Simulation summary

1. K₃NiO₄ [I4̄2m, No. 121]: DFT (r2SCAN) volume 18.4 Å³ per atom